Simulation summary

ZnO in R3m, at 300 K; r2SCAN; median mean free path Λ of thermal energy carriers: 120 nm; median phonon group velocity (heat-carrying modes): 2.8 km/s; τ_median of heat-conducting phonons: 42 ps
trigonal BiGeSbO6 in P-31c, 600 K; r2SCAN; median mean free path Λ of thermal energy carriers: 7.6 nm; median phonon group velocity (heat-carrying modes): 2.4 km/s; τ_median of heat-conducting phonons: 4.1 ps
PbFCl-type YSF, 300 K; r2SCAN; median mean free path Λ of thermal energy carriers: 12 nm; median phonon group velocity (heat-carrying modes): 3.3 km/s; τ_median of heat-conducting phonons: 3.6 ps
orthorhombic Rb2MoS4 in Pnma, 300 K; r²SCAN+rVV10; median mean free path Λ of thermal energy carriers: 7.4 nm; median phonon group velocity (heat-carrying modes): 1.7 km/s; τ_median of heat-conducting phonons: 4.2 ps
monoclinic GeTeSe in P21/m, 300 K; r²SCAN+rVV10; median mean free path Λ of thermal energy carriers: 14 nm; median phonon group velocity (heat-carrying modes): 1.5 km/s; τ_median of heat-conducting phonons: 8.2 ps
Li4Sr3Ge2N6 in C2/m, at 300 K; r2SCAN; median mean free path Λ of thermal energy carriers: 13 nm; median phonon group velocity (heat-carrying modes): 2.7 km/s; τ_median of heat-conducting phonons: 4.5 ps
tetragonal KAgO in I4/mmm, 300 K; r2SCAN; median mean free path Λ of thermal energy carriers: 25 nm; median phonon group velocity (heat-carrying modes): 1.5 km/s; τ_median of heat-conducting phonons: 14 ps
tetragonal Cu2GaBS4 in I-4, 600 K; r2SCAN; median mean free path Λ of thermal energy carriers: 55 nm; median phonon group velocity (heat-carrying modes): 3.0 km/s; τ_median of heat-conducting phonons: 14 ps
cubic AgSc5S8 in F-43m, 300 K; r2SCAN; median mean free path Λ of thermal energy carriers: 52 nm; median phonon group velocity (heat-carrying modes): 2.4 km/s; τ_median of heat-conducting phonons: 20 ps
monoclinic Ni4B3 in C2/c, 600 K; r2SCAN; median mean free path Λ of thermal energy carriers: 8.9 nm; median phonon group velocity (heat-carrying modes): 3.2 km/s; τ_median of heat-conducting phonons: 2.6 ps
CaRu2O6 in P-31m, at 300 K; r2SCAN; median mean free path Λ of thermal energy carriers: 23 nm; median phonon group velocity (heat-carrying modes): 2.8 km/s; τ_median of heat-conducting phonons: 8.4 ps
tetragonal Hf2ZrPt4Sb4 in I-42m, 600 K; r2SCAN; median mean free path Λ of thermal energy carriers: 47 nm; median phonon group velocity (heat-carrying modes): 2.0 km/s; τ_median of heat-conducting phonons: 18 ps
farringtonite-type MgCo2(PO4)2, 300 K; r²SCAN+U; median mean free path Λ of thermal energy carriers: 22 nm; median phonon group velocity (heat-carrying modes): 2.9 km/s; τ_median of heat-conducting phonons: 7.1 ps
BaAu2GeS4 in C2221, at 600 K; r2SCAN; median mean free path Λ of thermal energy carriers: 6.3 nm; median phonon group velocity (heat-carrying modes): 1.3 km/s; τ_median of heat-conducting phonons: 4.9 ps
monoclinic K2BeO2 in P21/c, 300 K; r2SCAN; median mean free path Λ of thermal energy carriers: 3.6 nm; median phonon group velocity (heat-carrying modes): 2.2 km/s; τ_median of heat-conducting phonons: 1.6 ps
rhombohedral ThHTeI in R3m, 600 K; r²SCAN+rVV10; median mean free path Λ of thermal energy carriers: 31 nm; median phonon group velocity (heat-carrying modes): 2.0 km/s; τ_median of heat-conducting phonons: 13 ps